According to r²SCAN, Fe3GaSn2 (space group No. 191) has a unit cell volume (Z = 1) of 102.9 Å³ and a volume per atom of 17.15 Å³.
At the r²SCAN level, Sc23SnSe24S24 (space group No. 1) shows a unit-cell volume (Z = 2) of 3118 Å³.
According to r²SCAN, Ge5SiN8 (space group No. 216) has a unit cell volume of 538.6 Å³ and a number of formula units Z of 4.
According to r²SCAN, Ca2RhPtP2 (space group No. 26) has a volume of the conventional unit cell (12 atoms) of 233.8 Å³.
According to rev-vdW-DF2, BiBr (space group No. 12) has a unit-cell volume (Z = 8) of 562.4 Å³.
According to PBEsol, rock-salt RbCl (space group Fm-3m) has a conventional cell volume (8 atoms) of 280.1 Å³.
According to r²SCAN, Ba4RhIn (space group No. 15) has a unit-cell volume (24 atoms) of 961.0 Å³.
At the r²SCAN level, Mg2NiGa6 (space group No. 12) shows a unit cell volume of 302.6 Å³ and a number of atoms in the cell of 18.
At the PBEsol level, HfWN2 (space group No. 164) shows a unit cell volume (Z = 1) of 42.76 Å³ and a volume per atom of 10.69 Å³.
According to PBE, HfSiC2 (space group P63mc) has a cell volume (Z = 2) of 107.1 Å³.
According to PBEsol, Pt4Al5In (space group No. 8) has a cell volume (20 atoms) of 330.5 Å³.
According to r²SCAN, CdZn2Ga (space group No. 123) has a unit-cell volume of 70.91 Å³ and a number of atoms in the cell of 4.
According to PET-OMat-S (machine-learned potential), Co2AgAl2 (space group No. 166) has a volume of the conventional unit cell (hexagonal axes) of 208.2 Å³, a number of atoms in the cell of 15 and a volume per atom of 13.88 Å³.
At the r²SCAN level, CrRh3O6 (space group No. 7) shows a unit-cell volume (Z = 2) of 199.2 Å³.
At the BEEF-vdW level, Ti4S5Te3 (space group No. 156) shows a cell volume of 288.6 Å³ and a number of formula units Z of 1.
At the r²SCAN+D4 level, TeS2 (space group No. 19) shows a unit-cell volume of 361.6 Å³ and a number of formula units Z of 4.
According to GAM, Ba4Mg8SnBiAs6 (space group No. 121) has a cell volume V (40 atoms) of 1107 Å³.
At the PBEsol+D3(BJ) level, Ga7P3Sb4 (space group Imm2) shows a unit cell volume (28 atoms) of 683.3 Å³.
At the PBE level, La2ScYO6 (space group No. 123) shows a cell volume (10 atoms) of 148.3 Å³.
According to PET-OMat-S (machine-learned potential), ZrPdGe (space group No. 62) has a conventional cell volume (12 atoms) of 208.8 Å³ and a volume per atom of 17.40 Å³.
At the r²SCAN level, rocksalt HgSe (space group No. 225) shows a volume of the unit cell (Z = 4) of 190.1 Å³ and a volume per atom of 23.76 Å³.
At the r²SCAN level, NiRuAs (space group No. 129) shows a cell volume of 78.54 Å³ and a number of formula units Z of 2.
According to PBEsol, Zr3Ge3N8 (space group No. 146) has a volume of the conventional unit cell (hexagonal axes, Z = 3) of 524.2 Å³.
According to HSE06, Hf3GaN2 (space group No. 71) has a volume of the conventional unit cell of 172.4 Å³ and a number of formula units Z of 2.
According to PBEsol, rock-salt TiC (space group Fm-3m) has a unit cell volume of 79.40 Å³ and a number of atoms in the cell of 8.
According to PET-OMAD-S (machine-learned potential), Ge2Si4C (space group No. 8) has a cell volume of 487.2 Å³ and a number of formula units Z of 4.
According to r²SCAN, ScVO4 (space group No. 18) has a cell volume of 160.9 Å³, a number of formula units Z of 2 and a volume per atom of 13.41 Å³.
At the r²SCAN level, Ta2NbMo3 (space group No. 139) shows a unit cell volume (24 atoms) of 400.3 Å³ and a volume per atom of 16.68 Å³.
At the r²SCAN+rVV10 level, KGdMnS3 (space group Cmcm) shows a volume of the conventional unit cell of 597.8 Å³ and a number of atoms in the cell of 24.
At the PET-OMAD-S (machine-learned potential) level, BaLi2GeS4 (space group No. 121) shows a unit-cell volume of 350.7 Å³, a number of atoms in the cell of 16 and a volume per atom of 21.92 Å³.
According to r²SCAN0, CaMgTe2 (space group R-3m) has a unit cell volume (hexagonal axes, 12 atoms) of 348.7 Å³.
At the r²SCAN level, TlCu2O2 (space group No. 57) shows a conventional cell volume of 304.0 Å³ and a number of atoms in the cell of 20.